Computed values

Compound	Space group	Functional	Result
LuSbO4	C2/c	BEEF-vdW	unit cell volume 300.1 Å³; number of formula units Z 4; volume per atom 12.50 Å³
LuInCl6	C2, #5	PET-MAD-S 1.6+D3(BJ) (machine-learned potential)	unit cell volume (16 atoms) 440.1 Å³